{"compound": "cubic ZrO2(110)/monoclinic TaON(100) interface", "method": "r²SCAN+rVV10 with HSE06 band edges", "valence band offset of ZrO2 with respect to TaON [eV]": -0.0676, "conduction band offset of ZrO2 with respect to TaON [eV]": 1.85}
{"compound": "CaB6", "space_group": "Pm-3m", "method": "PET-MAD-S 1.6 (machine-learned potential)", "longitudinal sound velocity v_l (polycrystalline) [km/s]": 10.25, "transverse wave speed c_T in a polycrystalline solid [km/s]": 6.059, "θ_D from the mean sound velocity [K]": 926.0, "experiment": "Debye temperature 1085 K"}
{"compound": "ErPdSb", "space_group": "F-43m", "method": "r²SCAN+rVV10", "shear modulus G [GPa]": 52, "Young modulus [GPa]": 133, "experiment": "Young's modulus 123 GPa (half-Heusler, polycrystal, PEM)"}
{"compound": "Ba2Ag2TeSF2", "space_group": "P4mm", "system": "free holes", "method": "r²SCAN + SOC", "maximum PF/τ at 600 K with a Seebeck coefficient of at least 100 μV/K in magnitude [×10¹⁰ W/(m K² s)]": 15}
{"compound": "ZrFeAs", "space_group": "Pnma", "method": "r2SCAN", "magnetic transition temperature (MFA) [K]": 1130, "θ_CW [K]": 715, "spin-wave bandwidth [meV]": 433, "largest spin-wave velocity [km/s]": 37}
{"compound": "La2Ni4GaSi3", "space_group": "P-4m2", "method": "r2SCAN", "heat of formation [eV atom⁻¹]": -0.7}
{"compound": "Bi2SnS4", "space_group": "Pnma", "method": "r²SCAN+rVV10", "atomic volume [Å³/atom]": 25}
{"compound": "Zr2VAl3", "space_group": "R-3m", "system": "neutral V vacancy, 24-atom cell", "method": "r2SCAN", "D(E) averaged from about 0.4 eV below to about 0.4 eV above E_F [states/eV per atom]": 0.808}
{"compound": "Cs4KLiFe2F12", "space_group": "R-3m", "method": "r²SCAN+U", "net magnetization [μB per atom]": 0.0}
{"compound": "Bi7SbS12", "space_group": "Pm", "method": "PET-OMAD-S+D3(BJ) (machine-learned potential)", "isotropic shear modulus μ (Hill approximation) [GPa]": 25.64, "Young's modulus (Voigt–Reuss–Hill average) [GPa]": 65.76, "maximum phonon frequency at Γ (simulation cell) [cm^-1]": 300.1, "alloy formation enthalpy from the Pnma parent compounds Sb2S3 and Bi2S3 [meV/atom]": 0.853, "Poisson's ratio from the Hill-averaged bulk and shear moduli": 0.283}
{"compound": "P63/mmc Er(10-10) on I41/amd HfSiO4(101)", "method": "r²SCAN+rVV10", "remark": "this method failed a lab check: work of separation", "work of separation [J m⁻²]": 2.41}
{"compound": "RhZn2Ga", "space_group": "P4/mmm", "method": "PET-MAD-S 1.6 (machine-learned potential)", "lowest zone-center optical phonon frequency (negative if imaginary) [cm^-1]": 130.4}
{"compound": "In0.5Al0.5As0.5625P0.4375/InP heterojunction (substrate: InP(001))", "method": "HSE06 + SOC", "conduction band offset of InP with respect to In0.5Al0.5As0.5625P0.4375 [eV]": -0.405, "valence band offset of In0.5Al0.5As0.5625P0.4375 with respect to InP [eV]": 0.068, "theoretical E_g(In0.5Al0.5As0.5625P0.4375) [eV]": 1.721, "theoretical E_g(InP) [eV]": 1.384}
{"compound": "LiNiH3", "space_group": "Pm-3m", "system": "electrons", "method": "r²SCAN + SOC", "remark": "The undoped crystal's own electrons and holes change the coefficient by 10 μV/K or more up to 10²¹ per cm³ at 300 K, up to 10²¹ at 600 K and up to 10²¹ at 900 K, and the second set's often at heavier doping and lower temperature too. Those values hang on the overlap, and on giving electrons and holes the same relaxation time. r2SCAN can close a real gap. HSE06 gives these bands no gap", "thermopower S with 1e+18 carriers/cm³ at 600 K [uV/K]": -4, "thermopower S with 1e+19 carriers/cm³ at 600 K [uV/K]": -4, "thermopower S with 1e+20 carriers/cm³ at 600 K [uV/K]": -4, "thermopower S with 1e+21 carriers/cm³ at 600 K [uV/K]": -3}
{"compound": "CaCdAl8O14", "space_group": "C2", "system": "+1.5% uniaxial strain along [010]", "method": "r2SCAN", "lowest zone-center optical phonon frequency (negative if imaginary) [cm^-1]": 103.1, "average high-frequency dielectric constant": 2.779, "static refractive index n(0) averaged over directions": 1.667}
{"compound": "α-Bi2Ti4O11(100) covered by hexagonal AuSn(0001)", "method": "r²SCAN+rVV10", "remark": "this method failed a lab check: work of separation", "work of separation [J m⁻²]": 0.37}
{"compound": "rhombohedral NdOF", "method": "r2SCAN", "1D u_rms(Nd) at 0 K [Å]": 0.031, "1D u_rms(O) at 0 K [Å]": 0.054, "1D u_rms(F) at 0 K [Å]": 0.060}
{"compound": "Zn6Te5O", "space_group": "P31m", "method": "PET-MAD-S 1.6 (machine-learned potential)", "atomic volume [Å³/atom]": 25}
{"compound": "WNi4 on β-Ga2O3(100)", "method": "r²SCAN with HSE06 band edges", "remark": "this method failed its lab check", "electron Schottky barrier [eV]": 0.39, "hole Schottky barrier [eV]": 3.80}
{"compound": "YAgCdF6", "space_group": "P42nm", "method": "r2SCAN", "energy above the convex hull [meV/atom]": 99, "cohesive energy per atom [eV atom⁻¹]": 4.47, "calculated density [g cm⁻³]": 4.76}
{"compound": "amorphous Ge9In7Te72S12", "method": "r²SCAN+rVV10", "remark": "a learned potential made the glass", "mass density (ρ) [g cm⁻³]": 5.333, "Young modulus [GPa]": 20.055, "average coordination number": 2.578, "average bond length [Å]": 2.707, "formation energy relative to the pure elements [eV atom⁻¹]": -0.028}
{"compound": "Ca2TaWN5", "space_group": "Cmc21", "method": "r2SCAN", "electron effective mass for density of states calculations [mₑ]": 3.8, "effective conduction band density of states (300 K) [per cm³]": 1.9e+20, "energy difference between the first and second conduction bands [eV]": 0.00, "hole mass [mₑ]": 1.7, "m*_DOS,h [mₑ]": 3.5, "valence-band effective DOS at 300 K [per cm³]": 1.7e+20}
{"compound": "Mg2Pt3O8", "space_group": "C2/m", "system": "at 600 K", "method": "r2SCAN", "median v_g (heat carriers, lowest-κ direction) [km/s]": 2.1, "median phonon scattering time for heat-carrying modes in the direction of poorest heat conduction [ps]": 28}
{"compound": "BP3O6N2", "space_group": "P1", "method": "r2SCAN", "shear modulus G [GPa]": 61, "Young modulus [GPa]": 138}
{"compound": "NbFeSb", "space_group": "F-43m", "method": "r²SCAN + SOC", "remark": "The undoped crystal's own electrons and holes change the coefficient by 10 μV/K or more up to 10¹⁸ per cm³ at 600 K and up to 10¹⁹ at 900 K, and the second set's often at heavier doping and lower temperature too. Those values, of which some even have their sign reversed, hang on the gap, and on giving electrons and holes the same relaxation time. HSE06 gives these bands a gap of 1.25 eV", "ratio of electrical conductivity to relaxation time at 600 K without doping [×10¹⁸ per Ω m s]": 0.013, "ratio of electrical conductivity to relaxation time at 900 K without doping [×10¹⁸ per Ω m s]": 0.25}
{"compound": "Sc3Ni8In", "space_group": "R3m", "method": "r2SCAN", "shear modulus G [GPa]": 66.3, "Young modulus [GPa]": 175, "Poisson's ratio (μ)": 0.32, "calculated density [g cm⁻³]": 7.45, "bulk modulus (K) [GPa]": 159, "universal elastic anisotropy index": 0.35}
{"compound": "V4Ru3Ir", "space_group": "Pmmm", "method": "r2SCAN", "imaginary part of the interband dielectric function at 3 eV": 35, "imaginary part of the interband dielectric function at 5 eV": 11}
{"compound": "LaRe2Si2", "space_group": "Imma", "method": "r2SCAN", "zz component of the La electric-field-gradient tensor in its principal axis system [×10²¹ V/m²]": -3.73, "asymmetry parameter of the electric field gradient at La": 0.98, "unsigned quadrupole coupling constant (QCC) of La [MHz]": 18.6, "highest La NQR frequency [MHz]": 3.57}
{"compound": "(001) TiSe2 surface", "space_group": "Fd-3m", "system": "slab thickness = 5.0 Å", "method": "PBEsol", "surface formation energy [J m⁻²]": 0.4}
{"compound": "antifluorite Na2O", "method": "revPBE", "heat of formation [eV atom⁻¹]": -1.1, "experiment": "formation enthalpy -414.22 kJ/mol (298.15 K)"}
{"compound": "Y4AlAt5", "space_group": "C2/m", "method": "r²SCAN+rVV10", "plasma energy ħω_p [eV]": 1.90, "rms electron group velocity at E_F [×10⁵ m/s]": 3.51, "electrical resistivity times electron MFP [×10⁻¹⁶ Ω m²]": 50.3, "smallest principal plasma frequency [eV]": 0.74, "largest principal plasma frequency [eV]": 3.07, "ρλ product along the best axis [×10⁻¹⁶ Ω m²]": 19.7}
{"compound": "SrPb2", "space_group": "P-3m1", "method": "r2SCAN", "shear modulus G [GPa]": 16, "Young modulus [GPa]": 41}